{"formula": "amorphous C73H27 at 2.692 g/cm³", "xc": "r2SCAN+rVV10", "remark": "a learned potential made the glass; the glass is under strong stress; this method failed its lab check; its conductivities tend to be low", "vibrational thermal conductivity at 100 K in the Allen–Feldman model [W/m-K]": 0.435, "vibrational thermal conductivity at 150 K in the Allen–Feldman model [W/m-K]": 0.819, "vibrational thermal conductivity at 200 K in the Allen–Feldman model [W/m-K]": 1.21, "vibrational thermal conductivity at 250 K in the Allen–Feldman model [W/m-K]": 1.57, "vibrational thermal conductivity at 400 K in the Allen–Feldman model [W/m-K]": 2.36, "vibrational thermal conductivity at 500 K in the Allen–Feldman model [W/m-K]": 2.69}
{"formula": "amorphous In52Sn36Ge12 oxide", "xc": "r2SCAN+rVV10", "remark": "a learned potential made the glass; this method failed its lab check; its conductivities tend to be low", "vibrational thermal conductivity at 600 K in the Allen–Feldman model [W/m-K]": 0.870}
{"formula": "amorphous zinc indium gallium silicon oxide (Zn0.69In0.2Ga0.06Si0.05O1.18)", "xc": "r2SCAN+rVV10", "remark": "a learned potential made the glass; this method failed its lab check; its conductivities tend to be low", "vibrational thermal conductivity at 600 K in the Allen–Feldman model [W/m-K]": 0.816}
{"formula": "a-Te-Si-Ge-Se (30 at.% Si, 18 at.% Ge and 16 at.% Se, balance Te)", "xc": "r2SCAN+rVV10", "remark": "a learned potential made the glass; this method failed its lab check; its conductivities tend to be low", "vibrational thermal conductivity at 100 K in the Allen–Feldman model [W/m-K]": 0.129, "vibrational thermal conductivity at 150 K in the Allen–Feldman model [W/m-K]": 0.137, "vibrational thermal conductivity at 200 K in the Allen–Feldman model [W/m-K]": 0.141, "vibrational thermal conductivity at 250 K in the Allen–Feldman model [W/m-K]": 0.143, "vibrational thermal conductivity at 400 K in the Allen–Feldman model [W/m-K]": 0.145, "vibrational thermal conductivity at 500 K in the Allen–Feldman model [W/m-K]": 0.145}
{"formula": "a-Ge-Se-Te-S (24 at.% Se, 17 at.% Te and 9 at.% S, balance Ge)", "xc": "r2SCAN+rVV10", "remark": "a learned potential made the glass; this method failed its lab check; its conductivities tend to be low", "vibrational thermal conductivity at 600 K in the Allen–Feldman model [W/m-K]": 0.194}
{"formula": "amorphous titanium aluminum zirconium oxide (Ti0.51Al0.31Zr0.18O1.845)", "xc": "r2SCAN+rVV10", "remark": "a learned potential made the glass; this method failed its lab check; its conductivities tend to be low", "vibrational thermal conductivity at 100 K in the Allen–Feldman model [W/m-K]": 0.509, "vibrational thermal conductivity at 150 K in the Allen–Feldman model [W/m-K]": 0.772, "vibrational thermal conductivity at 200 K in the Allen–Feldman model [W/m-K]": 0.967, "vibrational thermal conductivity at 250 K in the Allen–Feldman model [W/m-K]": 1.11, "vibrational thermal conductivity at 400 K in the Allen–Feldman model [W/m-K]": 1.34, "vibrational thermal conductivity at 500 K in the Allen–Feldman model [W/m-K]": 1.42}
{"formula": "amorphous lanthanum silicon aluminum oxide (La0.39Si0.36Al0.25O1.68)", "xc": "r2SCAN+rVV10", "remark": "a learned potential made the glass; this method failed its lab check; its conductivities tend to be low", "vibrational thermal conductivity at 100 K in the Allen–Feldman model [W/m-K]": 0.370, "vibrational thermal conductivity at 150 K in the Allen–Feldman model [W/m-K]": 0.497, "vibrational thermal conductivity at 200 K in the Allen–Feldman model [W/m-K]": 0.586, "vibrational thermal conductivity at 250 K in the Allen–Feldman model [W/m-K]": 0.648, "vibrational thermal conductivity at 400 K in the Allen–Feldman model [W/m-K]": 0.751, "vibrational thermal conductivity at 500 K in the Allen–Feldman model [W/m-K]": 0.786}
{"formula": "amorphous lanthanum strontium oxide (La0.5Sr0.5O1.25)", "xc": "r2SCAN+rVV10", "remark": "a learned potential made the glass; this method failed its lab check; its conductivities tend to be low", "vibrational thermal conductivity at 600 K in the Allen–Feldman model [W/m-K]": 0.720}